DFT results

r2SCAN+rVV10 run on amorphous SiAlON (21.4 at.% Si, 19 at.% Al, 36.4 at.% O and 23.3 at.% N) (remark: a learned potential made the glass) finished: vibrational entropy at 300 K = 1.46 k_B per atom, zero-point energy = 101 meV/atom
r2SCAN+rVV10 run on amorphous lead zirconium aluminum oxide (Zr/(Pb+Zr+Al) = 0.34, Al/(Pb+Zr+Al) = 0.3) (remark: a learned potential made the glass) finished: vibrational entropy at 300 K = 2.71 k_B per atom, zero-point energy = 65.5 meV/atom
r2SCAN+rVV10 run on amorphous Ge30Te40Se30 (remark: a learned potential made the glass) finished: vibrational entropy at 300 K = 5.32 k_B per atom, zero-point energy = 23.7 meV/atom
r2SCAN+rVV10 run on amorphous silicon aluminum phosphorus oxide (Al/(Si+Al+P) = 0.28, P/(Si+Al+P) = 0.2) (remark: a learned potential made the glass) finished: vibrational entropy at 300 K = 1.73 k_B per atom, zero-point energy = 103 meV/atom
r2SCAN+rVV10 run on amorphous SiBON (20.6 at.% Si, 18.3 at.% B, 45.8 at.% O and 15.3 at.% N) (remark: a learned potential made the glass; the cells have voids) finished: vibrational entropy at 300 K = 1.48 k_B per atom, zero-point energy = 119 meV/atom
r2SCAN+rVV10 run on amorphous Se-As-Sb-Sn (18 at.% As, 11 at.% Sb and 8 at.% Sn, balance Se) (remark: a learned potential made the glass) finished: vibrational entropy at 300 K = 5.18 k_B per atom, zero-point energy = 24.2 meV/atom
r2SCAN+rVV10 run on amorphous zirconium aluminum oxide (Al/(Zr+Al) = 0.3) (remark: a learned potential made the glass) finished: vibrational entropy at 300 K = 2.04 k_B per atom, zero-point energy = 74.4 meV/atom
r2SCAN meta-GGA run on amorphous Mo54Fe40P6 (remark: a learned potential made the glass; some cells are partly ordered) finished: vibrational entropy at 300 K = 3.82 k_B per atom, zero-point energy = 33.8 meV/atom
r2SCAN+rVV10 run on amorphous hafnium titanium lanthanum silicon oxide (Ti/(Hf+Ti+La+Si) = 0.35, La/(Hf+Ti+La+Si) = 0.18, Si/(Hf+Ti+La+Si) = 0.05) (remark: a learned potential made the glass) finished: vibrational entropy at 300 K = 2.38 k_B per atom, zero-point energy = 69.6 meV/atom
r2SCAN+rVV10 run on amorphous Hf50W27La23 oxide (remark: a learned potential made the glass) finished: vibrational entropy at 300 K = 2.62 k_B per atom, zero-point energy = 67.1 meV/atom
r2SCAN+rVV10 run on amorphous silicon zirconium tellurium oxide (Si0.35Zr0.15Te0.5O2) (remark: a learned potential made the glass) finished: vibrational entropy at 300 K = 2.39 k_B per atom, zero-point energy = 77.5 meV/atom
r2SCAN+rVV10 run on amorphous Se-Sb-Ge (19 at.% Sb and 12 at.% Ge, balance Se) (remark: a learned potential made the glass) finished: vibrational entropy at 300 K = 5.16 k_B per atom, zero-point energy = 24.8 meV/atom